DFT results

ZrIrZn (Cmcm) by r2SCAN => 44 component of the elastic stiffness tensor in Voigt notation 73.0 GPa, 55 component of the elastic stiffness tensor in Voigt notation 105 GPa, 66 component of the elastic stiffness tensor in Voigt notation 67.9 GPa
cubic NaCl(100)/rhombohedral SmSI(0001) by r2SCAN+rVV10 with HSE06 band edges (remark: 4f levels left out) => valence band offset (NaCl relative to SmSI) -0.800 eV, conduction band offset (NaCl relative to SmSI) 2.71 eV
TiGeO$_{4}$ (I4$_{1}$/amd), in the ZrGeO$_{4}$ lattice by PET-OMat-S+D3(BJ) (machine-learned potential) => incompressibility 108 GPa
WTe$_{2}$ (R3m) by r2SCAN and r2SCAN+rVV10 => largest electro-optic tensor element r$_{ij}$ 2.01 pm/V, maximum electro-optic figure of merit n³r 44.4 pm/V, maximum electro-optic figure of merit n³r/ε (ε along the field) 5.55 pm/V
MgTiZnIn (Pmmm) by r2SCAN => shear modulus G 54.3 GPa, tensile modulus 133 GPa, negative ratio of transverse to axial strain 0.22, volumetric mass density 5.80 g/cm^3, B 79.7 GPa, A^U 0.33
K3OsO4(OH)2 (P21/m), 189Os Mössbauer spectrum by r2SCAN => isomer shift δ at the Os site referred to the iridium-189 source -2.02 mm/s
V$_{3}$CrFe$_{2}$ (P4/mmm) by r2SCAN + spin-orbit coupling => spin magnetization 0.22 T
argyrodite-type Ag$_{8}$TiS$_{6}$ by r2SCAN => Ag 4d orbital occupancy per atom 9.8, centre of gravity of the occupied Ag 4d states with respect to the top of the valence band -3.44 eV, Ti 3d orbital occupancy per atom 2.7, centre of gravity of the occupied Ti 3d states with respect to the top of the valence band -2.56 eV, S 3p orbital occupancy per atom 4.9, centre of gravity of the occupied S 3p states with respect to the top of the valence band -2.93 eV
chalcopyrite-ordered Ga$_{2}$SbAs, at T = 600 K by r2SCAN+rVV10 => a-axis lattice thermal conductivity 10 W/(m K), κ$_{L}$,b 10 W/(m K), lattice thermal conductivity along [001] 9.0 W/(m K)
AgBa$_{2}$TlI$_{6}$ (R3) by PET-MAD-S 1.6 (machine-learned potential) (remark: without LO-TO splitting) => highest-frequency Γ mode without LO–TO splitting 104 cm-1
Cs$_{2}$Ni$_{3}$S$_{4}$ (P6$_{3}$/mmc), Se-on-S substitution (Se$_{S}$) (site 1 of 2), 1 of 16 replaced by LDA (remark: doubtful: it includes the strain energy of another functional's geometry) => substitution energy 0.9 eV
Ge$_{3}$Si$_{2}$C (P3m1), (10-10) in-plane biaxial strain of -1% by SevenNet-0 (machine-learned potential) => lowest optical-branch frequency at the BZ center (negative for an imaginary mode) 70.54 cm-1
Ca$_{3}$ZnN$_{2}$O (P4/mmm) by r2SCAN => E$_{f}$ -1.5 eV per atom
Hf2Ge (P-62m) by r2SCAN => 11 component of the elastic stiffness tensor in Voigt notation 257 GPa, 12 component of the elastic stiffness tensor in Voigt notation 82.8 GPa, 13 component of the elastic stiffness tensor in Voigt notation 96.6 GPa, 33 component of the elastic stiffness tensor in Voigt notation 202 GPa, 44 component of the elastic stiffness tensor in Voigt notation 98.9 GPa
antifluorite Mg$_{2}$Ge by HSE06 => theoretical smallest direct band-gap energy E$_{g}$,dir 1.72 eV; vs expt.: smallest direct gap = 1.64 eV
BaCuAuF$_{6}$ (C2) by HSE03 => lowest optical-branch frequency at the BZ center (negative for an imaginary mode) 52.06 cm-1
La$_{2}$Ni$_{3}$RuSn$_{4}$ (P-4m2) by r2SCAN => V/N 21 Å^3/atom
Ta$_{2}$MoO$_{6}$ (C2/m) by r2SCAN => V/N 12 Å^3/atom
BaCaGe (Pnma), at T = 300 K by r2SCAN => third-order force as a percentage of the second-order force for classical thermal displacements 19, percentage share of four-phonon interactions in the scattering of heat-conducting phonons 7, percentage of κ$_{lat}$ carried by phonon coherences 8
Cu$_{2}$InGaS$_{4}$ (I-42m), at T = 600 K by r2SCAN => phonon frequency below which 50% of the heat is carried 38 cm-1, phonon frequency below which 90% of the heat is carried 70 cm-1
Sr$_{2}$IrPd$_{3}$Sb$_{4}$ (P-4m2) by r2SCAN => D(E$_{F}$) with spin-orbit interaction 0.54 per eV per atom
Al$_{2}$GeSe (I-42d) by r2SCAN => dE_g/dT due to thermal expansion at room temperature 0.00 meV/K, thermal-expansion term of the zero-point band-gap renormalisation 6 meV, band gap shift at room temperature due to zero-point and thermal lattice expansion 4 meV
Sc$_{3}$Ni$_{8}$Ge (R3m) by r2SCAN => resistivity × MFP, worst axis 23.4 ×10⁻¹⁶ Ω m²
ZrTi$_{2}$SSe$_{5}$ (P3m1) by HSE06 (remark: doubtful) => theoretical minimum direct energy gap 0.805 eV
Zr$_{2}$InN (P6$_{3}$/mmc) by r2SCAN => Im ε$_{inter}$ at ħω = 3 eV 12, Im ε$_{inter}$ at ħω = 5 eV 8.3
chalcopyrite AgInSe$_{2}$ (I-42d), Se vacancy (V$_{Se}$), under the most favorable growth conditions for the defect by r2SCAN+rVV10 with HSE06 band edges => formation energy in the +2 charge state with the Fermi level at the valence band maximum 1.22 eV, formation energy in the 0 charge state with the Fermi level at the valence band maximum 1.55 eV, formation energy in the -1 charge state with the Fermi level at the valence band maximum 2.60 eV, formation energy in the -2 charge state with the Fermi level at the valence band maximum 4.05 eV
tetragonal MoSi$_{2}$(001)/thortveitite-type In$_{2}$Si$_{2}$O$_{7}$(110), fit 2 by r2SCAN+rVV10 with HSE06 band edges (remark: this method failed a lab check: a barrier's change between two metals on one substrate) => n-type barrier height 0.374 eV, p-type barrier height 4.40 eV
Cu$_{2}$NiSiO$_{5}$ (C2/m) by r2SCAN+U, with HSE06's ε∞ => ε$_{s}$ 7
Tl$_{3}$Sc$_{2}$InTe$_{6}$ (C2/m) by r2SCAN+rVV10 => electric field gradient V$_{zz}$ at Sc -0.10 ×10²¹ V/m², quadrupole asymmetry parameter for scandium 0.10, Sc quadrupolar coupling constant C$_{Q}$ (absolute value) 0.545 MHz, highest Sc NQR frequency 0.117 MHz, electric field gradient V$_{zz}$ at In -1.18 ×10²¹ V/m², quadrupole asymmetry parameter for indium 0.03
Ca$_{2}$SnF$_{8}$ (C2/m), [010]–[001] shear strain: +0.75% by r2SCAN => lowest optical-branch frequency at the BZ center (negative for an imaginary mode) 109.2 cm-1, mean clamped-ion dielectric constant 2.166, orientationally averaged refractive index in the long-wavelength limit 1.472
trigonal SrGeTeO$_{6}$(11-20)/B1 LiF(100) by r2SCAN+rVV10 with HSE06 band edges => valence band offset (SrGeTeO$_{6}$ relative to LiF) 1.62 eV, conduction band offset (SrGeTeO$_{6}$ relative to LiF) -4.98 eV
Mg$_{5}$NiPd$_{6}$ (Immm) by r2SCAN => plasma frequency ω$_{p}$ 4.91 eV, √⟨v_F²⟩ 5.89 ×10⁵ m/s, λ × ρ$_{0}$ 13.7 ×10⁻¹⁶ Ω m², minimum plasma energy ħω_p 3.83 eV, max. plasma freq. 5.43 eV, product of resistivity and electron mean free path along the most favourable axis 11.4 ×10⁻¹⁶ Ω m²